Computed values

Compound; Symmetry; Functional; Remark; Result
ScAlO3; R3c; DFT-LDA; -; conventional cell volume (hexagonal axes, Z = 6) 283.1 Å³
SrCa2Au; P4mm; DFT (PBEsol); -; "unit-cell volume 133.6 Å³; number of formula units Z 1; volume per atom 33.40 Å³"
magnesium orthostannate (Mg2SnO4); Imma, no. 74; r2SCAN meta-GGA; -; unit cell volume (Z = 8) 639.2 Å³
Cu3LiS4Ti; P-43m, no. 215; r2SCAN meta-GGA; -; "volume of the unit cell 164.0 Å³; number of formula units Z 1"
Nb4O15Sr5; P-3m1, no. 164; r2SCAN meta-GGA; -; "cell volume V 319.9 Å³; number of atoms in the cell 24; volume per atom 13.33 Å³"
CLa2; R-3m, no. 166; r2SCAN+rVV10; -; "volume of the conventional unit cell (hexagonal axes) 248.8 Å³; number of atoms in the cell 9; volume per atom 27.65 Å³"
Al2LuO6Y; P21/m, no. 11; DFT (PBE); -; "unit cell volume 206.8 Å³; number of formula units Z 2; volume per atom 10.34 Å³"
S6SnTiV; R3, no. 146; rev-vdW-DF2; -; unit-cell volume (hexagonal axes, Z = 3) 540.6 Å³
half-Heusler RhScTe; -; DFT (PBE); -; "volume of the unit cell 251.4 Å³; number of atoms in the cell 12; volume per atom 20.95 Å³"
Pb3SSe2; Immm, no. 71; PET-MAD-S 1.6 (machine-learned potential); -; cell volume (Z = 2) 343.5 Å³
InPd5; P2/m, no. 10; DFT (PBEsol); doubtful: it relaxed to a cell whose proportions differ from the given one's by over 8%; "cell volume 91.41 Å³; number of formula units Z 1"
Zn4Ga; C2/m; r2SCAN meta-GGA; -; cell volume V (10 atoms) 150.7 Å³
MgZn3Se2TeS; Cm; r2SCAN-L; -; "cell volume V 386.5 Å³; number of formula units Z 2"
C2Na2Pt; P-3m1, no. 164; r2SCAN meta-GGA; -; "unit-cell volume (5 atoms) 90.39 Å³; volume per atom 18.08 Å³"
Cd2PbRb2Se4; C2/m, no. 12; DFT (PBEsol); -; "unit cell volume 546.8 Å³; number of atoms in the cell 18"
zinc(II) selenide (ZnSe); P4/nmm, no. 129; PET-OMAD-S+D3(BJ) (machine-learned potential); -; "unit cell volume 79.57 Å³; number of formula units Z 2; volume per atom 19.89 Å³"
S6SnZr2; P-31m, no. 162; r2SCAN+rVV10; -; "conventional cell volume 208.6 Å³; number of formula units Z 1"
Mg2O9V4; C2/c, no. 15; r2SCAN meta-GGA; -; volume of the conventional unit cell (60 atoms) 592.2 Å³
PtSeTe; P3m1, no. 156; DFT (PBE); -; cell volume V (Z = 1) 70.90 Å³
sulphur (S); P3121, no. 152; PET-OMat-S (machine-learned potential); -; "volume of the conventional unit cell 102.7 Å³; number of atoms in the cell 3"
rock salt lanthanum monosulphide; -; HSE06 hybrid DFT; -; cell volume V (Z = 4) 201.2 Å³
S2Sb2Se; R-3m, no. 166; r2SCAN+rVV10; -; "unit cell volume (hexagonal axes) 379.8 Å³; number of formula units Z 3"
Cd2Hg2SSe4Zn; Cm, no. 8; MACE-MPA-0 (machine-learned potential); -; "conventional cell volume 564.2 Å³; number of formula units Z 2"
BeCu2GeSe4; I-4, no. 82; HSE06 hybrid DFT; -; cell volume (Z = 2) 327.0 Å³
AuCaSiZn2; I4mm, no. 107; DFT-LDA; -; conventional cell volume (Z = 2) 177.0 Å³
Ge3Sc5; P63/mcm, no. 193; PET-OMat-S (machine-learned potential); -; unit cell volume (Z = 2) 324.4 Å³
chalcopyrite zinc germanium diarsenide; I-42d, no. 122; DFT-LDA; -; "cell volume V (Z = 4) 348.4 Å³; volume per atom 21.77 Å³"
LiMgAuSn; F-43m; DFT-LDA; -; "volume of the conventional unit cell (Z = 4) 280.0 Å³; volume per atom 17.50 Å³"
wurtzite indium(III) nitride; -; WC; -; volume of the conventional unit cell (Z = 2) 63.49 Å³
Pt2B; P63/mmc; DFT (PBE); -; "conventional cell volume 77.96 Å³; number of formula units Z 2"
CdMgV4O8; F-43m; SevenNet-l3i5 (machine-learned potential); -; unit cell volume (56 atoms) 662.8 Å³
B1 hafnium monocarbide; -; DFT (PBE); -; "unit-cell volume 99.84 Å³; number of atoms in the cell 8; volume per atom 12.48 Å³"